DFT results

Ca10CoCr9O38(O2) in C2 by r2SCAN+U (remark: the magnetic order is undecided) => magnetic moment per formula unit 5.00 μB
TlNiF7 in P21 by r2SCAN+U => total magnetic moment 0.00 μB per formula unit
CoNiIn6 in P4/mmm by DFT-PBEsol (remark: another spin order may be lower) => total spin moment 0.52 μB per formula unit
PbMg8Cd15Zn8O32 in C2/m by r2SCANh => total magnetic moment per formula unit 0.00 μB
Pb2MgTeO6 in R-3 by DFT-PBE => total spin moment per formula unit 0.00 μB
NaSr3Ta4O12 in Im-3 by DFT-r2SCAN => total magnetic moment 0.00 μB/formula unit
LiTl2SnBr6 in P21/c by r2SCAN+rVV10 => total magnetic moment 0.00 μB/formula unit
Zr2Fe3Ga4 in Fmmm by DFT-r2SCAN => net moment 5.17 μB/formula unit
half-Heusler ZrRuSb by r2SCAN+rVV10 => net moment per formula unit 0.00 μB
Zr3C in R3m by DFT-r2SCAN => magnetic moment 0.00 μB per formula unit
Cs2Pt (cesium platinide) in P6_3/mmc by HSE06+D3 => net magnetic moment 0.00 μB/formula unit
Lu8Zr7N6 in R-3m by DFT-r2SCAN => magnetic moment per formula unit 0.00 μB
AgInTeSe in Cc by r2SCAN+rVV10 => magnetic moment 0.00 μB per formula unit
Y3Si2C2 in Cmmm by DFT-r2SCAN => total magnetic moment 0.00 μB per formula unit
K2PdS2 in Immm by r2SCAN+rVV10 => net moment per formula unit 0.00 μB
CaSc5In3 in P6_3/mcm by DFT-r2SCAN => total magnetic moment 1.84 μB per formula unit
CrB-type yttrium monosilicide by DFT-PBEsol => magnetic moment 0.00 μB per formula unit
Li2HgSn in F-43m by r2SCAN+rVV10 => net magnetic moment 0.00 μB/formula unit
BiI3 (bismuth iodide) in P6_322 by r2SCAN+rVV10 => magnetic moment per formula unit 0.00 μB
MnRh3Si2 in P2_1/m by DFT-r2SCAN => total magnetic moment 0.00 μB per formula unit
CsLiCd3Te4 in R3m by DFT-r2SCAN => total spin moment 0.00 μB per formula unit
Yb2O3 (ytterbia) in P-3m1 by r2SCAN+D4 => net magnetic moment 0.00 μB per formula unit
CaMnF6 in P312 by DFT-PBEsol (remark: another spin order may be lower) => total magnetic moment 3.00 μB/formula unit
PbF4 (lead tetrafluoride) in R3m by DFT-r2SCAN => magnetic moment 0.00 μB per formula unit
Mn2RhTe6 in C2/m by r2SCAN+rVV10 => total spin moment 5.90 μB/formula unit
Ni2IrO5 in C2/c by r2SCAN+U => net moment 2.30 μB/formula unit
CuBr3 in P-1 by rev-vdW-DF2 => magnetic moment 0.00 μB/formula unit
YInO2 in R-3m by DFT-r2SCAN => total magnetic moment 0.00 μB/formula unit
Sr2Bi2ZnTi3O12 in P42cm by DFT-r2SCAN => total spin moment 0.00 μB/formula unit
WP3O9 in Cc by r2SCAN+U => net moment per formula unit 3.00 μB
Sc2Mn3Co in C2/m by DFT-r2SCAN => magnetic moment 2.36 μB per formula unit
Cd2MnS2Se in P3m1 by DFT-PBE (remark: not the ground state) => magnetic moment per formula unit 5.00 μB